First-principles data

formula, symmetry, case, method, remark, result
Rb2Mg5As4, "Cmcm, No. 63", "substitutional Sc on the Mg site, at (0, 0.36, 0.61), Wyckoff 8f, defect E_form minimized over allowed chemical potentials", r2SCAN+rVV10 with HSE06 band edges, further charges may be stable, "defect formation energy ΔH_D,q (q = +1, E_F = E_V) -0.56 eV; defect formation energy ΔH_D,q (q = 0, E_F = E_V) 1.17 eV; defect formation energy ΔH_D,q (q = -1, E_F = E_V) 4.10 eV"
chalcopyrite InGaAs2, -, "As antisite on the Ga site, optimal growth conditions for forming the defect", r2SCAN+rVV10 with HSE06 band edges, further charges may be stable, "defect formation energy ΔH_D,q (q = +2, E_F = E_V) 0.45 eV; defect formation energy ΔH_D,q (q = +1, E_F = E_V) 0.80 eV; defect formation energy ΔH_D,q (q = 0, E_F = E_V) 1.54 eV"
PoO2, "Fm-3m, No. 225", "Po interstitial, optimal growth conditions for forming the defect", r2SCAN with HSE06 band edges, -, "defect formation energy ΔH_D,q (q = +6, E_F = E_V) -3.80 eV; defect formation energy ΔH_D,q (q = +5, E_F = E_V) -2.94 eV; defect formation energy ΔH_D,q (q = +4, E_F = E_V) -2.01 eV"
K5Na3Mo4O16, P1, "Na vacancy, site 1a at 0.34 0.67 0.68, in the growth that favours it most", r2SCAN with HSE06 band edges, -, "defect formation energy ΔH_D,q (q = +1, E_F = E_V) 0.72 eV; defect formation energy ΔH_D,q (q = 0, E_F = E_V) 1.79 eV; defect formation energy ΔH_D,q (q = -1, E_F = E_V) 3.56 eV"
WMoS4, "Amm2, No. 38", "substitutional Ni on the W site, optimal growth conditions for forming the defect", r2SCAN+rVV10 with HSE06 band edges, -, "defect formation energy ΔH_D,q (q = -4, E_F = E_V) 8.44 eV"
MgTa2Ir3Sb3, "Cc, No. 9", "substitutional As on the Sb site, 4a site (0.27, 0.42, 0.75), most favorable growth conditions for the defect", r2SCAN with HSE06 band edges, -, "defect formation energy ΔH_D,q (q = 0, E_F = E_V) 0.30 eV"
Ag2Al2TeS3, "C2, No. 5", "substitutional Ni on the Al site, optimal growth conditions for forming the defect", r2SCAN with HSE06 band edges, further charges may be stable, "defect formation energy ΔH_D,q (q = 0, E_F = E_V) 1.33 eV; defect formation energy ΔH_D,q (q = -1, E_F = E_V) 2.38 eV; defect formation energy ΔH_D,q (q = -2, E_F = E_V) 5.10 eV"
AgMg2AlSe4, "I-42m, No. 121", "Al vacancy, optimal growth conditions for forming the defect", r2SCAN+rVV10 with HSE06 band edges, further charges may be stable, "defect formation energy ΔH_D,q (q = -3, E_F = E_V) 8.10 eV"
Ba2ZrTiO6, "Fm-3m, No. 225", "Ti antisite on the Zr site, optimal growth conditions for forming the defect", r2SCAN with HSE06 band edges, further charges may be stable, "defect formation energy ΔH_D,q (q = -1, E_F = E_V) 3.89 eV"
Cd2BeO3, "Cmc2_1, No. 36", "substitutional F on the O site, 8b (0.14 0.19 0.55), allowed μ_i giving the lowest defect E_form", r2SCAN with HSE06 band edges, further charges may be stable, "defect formation energy ΔH_D,q (q = +1, E_F = E_V) -2.02 eV; defect formation energy ΔH_D,q (q = 0, E_F = E_V) 0.09 eV"
zircon-type ScAsO4, "I4_1/amd, No. 141", "substitutional Zr on the Sc site, optimal growth conditions for forming the defect", r2SCAN with HSE06 band edges, further charges may be stable, "defect formation energy ΔH_D,q (q = +1, E_F = E_V) -3.28 eV"
Ag3InAl2Se6, "I-4, No. 82", "Al vacancy, Wyckoff 2d, x = 0, y = 0.5, z = 0.75, most favourable chemical potentials for this defect", r2SCAN+rVV10 with HSE06 band edges, -, "defect formation energy ΔH_D,q (q = +2, E_F = E_V) 1.86 eV; defect formation energy ΔH_D,q (q = 0, E_F = E_V) 2.09 eV; defect formation energy ΔH_D,q (q = -2, E_F = E_V) 3.87 eV; defect formation energy ΔH_D,q (q = -3, E_F = E_V) 5.28 eV"
HgZn3Te4, "Pmn2_1, No. 31", "Zn interstitial, optimal growth conditions for forming the defect", r2SCAN+rVV10 with HSE06 band edges, further charges may be stable, "defect formation energy ΔH_D,q (q = +2, E_F = E_V) 0.98 eV; defect formation energy ΔH_D,q (q = +1, E_F = E_V) 1.65 eV; defect formation energy ΔH_D,q (q = 0, E_F = E_V) 2.43 eV"
La3GaO6, "Cmc2_1, No. 36", "substitutional N on the O site, 4a site (0, 0.45, 0.7), most favorable growth conditions for the defect", r2SCAN with HSE06 band edges, -, "defect formation energy ΔH_D,q (q = +3, E_F = E_V) -2.48 eV; defect formation energy ΔH_D,q (q = +2, E_F = E_V) -1.19 eV; defect formation energy ΔH_D,q (q = 0, E_F = E_V) 2.24 eV; defect formation energy ΔH_D,q (q = -1, E_F = E_V) 4.60 eV"
YBS3O12, "C2/c, No. 15", "substitutional N on the O site, at (0.03, 0.25, 0.88), Wyckoff 8f, defect E_form minimized over allowed chemical potentials", r2SCAN with HSE06 band edges, -, "defect formation energy ΔH_D,q (q = +3, E_F = E_V) 2.32 eV; defect formation energy ΔH_D,q (q = +2, E_F = E_V) 1.60 eV; defect formation energy ΔH_D,q (q = +1, E_F = E_V) 2.26 eV; defect formation energy ΔH_D,q (q = 0, E_F = E_V) 3.59 eV; defect formation energy ΔH_D,q (q = -1, E_F = E_V) 6.51 eV"
defect chalcopyrite ZnGa2S4, "I-4, No. 82", "Ga vacancy, 2b (0 0 0.5), allowed μ_i giving the lowest defect E_form", r2SCAN with HSE06 band edges, further charges may be stable, "defect formation energy ΔH_D,q (q = -3, E_F = E_V) 8.54 eV"
Bi2Ge3O9, "P6_3/m, No. 176", "substitutional Sn on the Bi site, optimal growth conditions for forming the defect", r2SCAN with HSE06 band edges, -, "defect formation energy ΔH_D,q (q = +1, E_F = E_V) -0.14 eV; defect formation energy ΔH_D,q (q = 0, E_F = E_V) 1.75 eV; defect formation energy ΔH_D,q (q = -1, E_F = E_V) 3.99 eV"
4H-SiC, -, "substitutional Al on the C site, Wyckoff position 2b at (1/3, 2/3, 0.44), growth conditions that minimize the defect formation energy", r2SCAN with HSE06 band edges, -, "defect formation energy ΔH_D,q (q = +3, E_F = E_V) 4.62 eV; defect formation energy ΔH_D,q (q = +2, E_F = E_V) 5.08 eV; defect formation energy ΔH_D,q (q = +1, E_F = E_V) 5.83 eV"
Ag2CdO4, I41/a, "Li on Cd's site, in equilibrium with the phases into which the crystal would decompose", r2SCAN with HSE06 band edges, -, "defect formation energy ΔH_D,q (q = +1, E_F = E_V) 1.71 eV; defect formation energy ΔH_D,q (q = -1, E_F = E_V) 3.02 eV"
BaAgSF, "P4/nmm, No. 129", "substitutional Sr on the Ag site, optimal growth conditions for forming the defect", r2SCAN with HSE06 band edges, further charges may be stable, "defect formation energy ΔH_D,q (q = -1, E_F = E_V) 5.74 eV"
Mg3BN3, "P4/mmm, No. 123", "substitutional Al on the Mg site, 1a site (0, 0, 0), most favorable growth conditions for the defect", r2SCAN with HSE06 band edges, -, "defect formation energy ΔH_D,q (q = +1, E_F = E_V) -0.56 eV; defect formation energy ΔH_D,q (q = 0, E_F = E_V) 0.67 eV; defect formation energy ΔH_D,q (q = -1, E_F = E_V) 2.04 eV"
clinopyroxene ZnSiO3, -, "substitutional Cl on the O site, at (0.12, 0.26, 0.13), Wyckoff 8f, defect E_form minimized over allowed chemical potentials", r2SCAN with HSE06 band edges, -, "defect formation energy ΔH_D,q (q = +1, E_F = E_V) -1.39 eV; defect formation energy ΔH_D,q (q = 0, E_F = E_V) 3.41 eV; defect formation energy ΔH_D,q (q = -1, E_F = E_V) 8.43 eV"
double perovskite Ca2ScSbO6, -, "Sb vacancy, optimal growth conditions for forming the defect", r2SCAN with HSE06 band edges, further charges may be stable, "defect formation energy ΔH_D,q (q = -3, E_F = E_V) 15.09 eV; defect formation energy ΔH_D,q (q = -4, E_F = E_V) 17.21 eV; defect formation energy ΔH_D,q (q = -5, E_F = E_V) 19.74 eV"
MgSO4, "Cmcm, No. 63", "substitutional F on the O site, at (0, 0.25, 0.06), Wyckoff 8f, defect E_form minimized over allowed chemical potentials", r2SCAN with HSE06 band edges, -, "defect formation energy ΔH_D,q (q = +1, E_F = E_V) -1.33 eV; defect formation energy ΔH_D,q (q = 0, E_F = E_V) 2.06 eV; defect formation energy ΔH_D,q (q = -1, E_F = E_V) 5.91 eV"
Na2Te2O5, C2/c, "Te vacancy, site 8f at 0.06 0.5 0.18, in the growth that favours it most", r2SCAN with HSE06 band edges, -, "defect formation energy ΔH_D,q (q = +1, E_F = E_V) 2.46 eV; defect formation energy ΔH_D,q (q = -2, E_F = E_V) 5.43 eV; defect formation energy ΔH_D,q (q = -3, E_F = E_V) 8.52 eV; defect formation energy ΔH_D,q (q = -4, E_F = E_V) 11.94 eV"
Pb3ZrTi2O9, "Pmm2, No. 25", "Zr antisite on the Ti site, optimal growth conditions for forming the defect", r2SCAN with HSE06 band edges, -, "defect formation energy ΔH_D,q (q = +2, E_F = E_V) 0.82 eV; defect formation energy ΔH_D,q (q = 0, E_F = E_V) 0.15 eV"
chalcopyrite BeSiN2, -, "Si interstitial, optimal growth conditions for forming the defect", r2SCAN with HSE06 band edges, -, "defect formation energy ΔH_D,q (q = +1, E_F = E_V) 6.35 eV; defect formation energy ΔH_D,q (q = 0, E_F = E_V) 10.69 eV"
Ag3VSe3S, "R3m, No. 160", "Ag vacancy, optimal growth conditions for forming the defect", r2SCAN+rVV10 with HSE06 band edges, -, "defect formation energy ΔH_D,q (q = 0, E_F = E_V) 0.55 eV; defect formation energy ΔH_D,q (q = -1, E_F = E_V) 0.75 eV"
BaNiO2, "Cmcm, No. 63", "substitutional Cl on the O site, optimal growth conditions for forming the defect", r2SCAN with HSE06 band edges, -, "defect formation energy ΔH_D,q (q = +1, E_F = E_V) 1.31 eV; defect formation energy ΔH_D,q (q = 0, E_F = E_V) 2.60 eV; defect formation energy ΔH_D,q (q = -1, E_F = E_V) 4.62 eV"
orthorhombic MgSiN2, -, "Mg vacancy, optimal growth conditions for forming the defect", r2SCAN with HSE06 band edges, further charges may be stable, "defect formation energy ΔH_D,q (q = -1, E_F = E_V) 6.01 eV; defect formation energy ΔH_D,q (q = -2, E_F = E_V) 8.09 eV"
Zn3Mo2O9, "P2_1/m, No. 11", "Zn interstitial, optimal growth conditions for forming the defect", r2SCAN with HSE06 band edges, further charges may be stable, "defect formation energy ΔH_D,q (q = +2, E_F = E_V) -3.20 eV; defect formation energy ΔH_D,q (q = +1, E_F = E_V) 0.01 eV; defect formation energy ΔH_D,q (q = 0, E_F = E_V) 3.29 eV"
Hf2(CN2)N2, "P-3m1, No. 164", "substitutional Zr on the Hf site, μ_i fixed by the host's decomposition phases", r2SCAN with HSE06 band edges, further charges may be stable, "defect formation energy ΔH_D,q (q = +2, E_F = E_V) 0.06 eV; defect formation energy ΔH_D,q (q = 0, E_F = E_V) 0.11 eV; defect formation energy ΔH_D,q (q = -1, E_F = E_V) 4.04 eV; defect formation energy ΔH_D,q (q = -2, E_F = E_V) 7.20 eV"